YScO₃ (yttrium orthoscandate) (space group P6₃cm), interstitial oxygen / r²SCAN with HSE06 band edges / unpaired electrons (charge +1): 1 / unpaired electrons (charge 0): 0.00 / unpaired electrons (charge -2): 0.00
LiCuO (lithium copper oxide) (space group I4/mmm), copper antisite on the lithium site / r²SCAN with HSE06 band edges / unpaired electrons (charge +1): 1 / unpaired electrons (charge 0): 0.00 / unpaired electrons (charge -1): 1
Ga4Sb3As (space group P-43m), Mn on Ga's site / r²SCAN+rVV10 with HSE06 band edges (remark: further charges may be stable) / unpaired electrons (charge -1): 5
cadmium germanium diphosphide chalcopyrite, phosphorus antisite on the germanium site / r²SCAN with HSE06 band edges / unpaired electrons (charge +1): 0.00 / unpaired electrons (charge 0): 1 / unpaired electrons (charge -1): 0.00
C₆H₆NNaO₃S (space group P2₁/c), fluorine replacing oxygen, Wyck. 4e, frac. coords [0.09, 0.24, 0.46] / r²SCAN+rVV10 with HSE06 band edges / unpaired electrons (charge +1): 0.00 / unpaired electrons (charge 0): 1 / unpaired electrons (charge -1): 0.00
B₄C (tetraboron carbide) (space group Cm), vacancy on the boron sublattice, at (0.69, 0, 0.81), Wyckoff 2a / r²SCAN with HSE06 band edges (remark: further charges may be stable) / unpaired electrons (charge +1): 0.00 / unpaired electrons (charge 0): 1 / unpaired electrons (charge -1): 0.00
FrSc(SeO4)2 (space group P-3), O vacancy, site 2d at 1/3 2/3 0.13 / r²SCAN with HSE06 band edges (remark: further charges may be stable) / unpaired electrons (charge +2): 0.00 / unpaired electrons (charge +1): 1 / unpaired electrons (charge 0): 0.00
SrY₂O₄ (strontium yttrate) (space group Fd3̄m), zirconium replacing yttrium / r²SCAN with HSE06 band edges (remark: further charges may be stable) / unpaired electrons (charge +1): 0.00 / unpaired electrons (charge 0): 1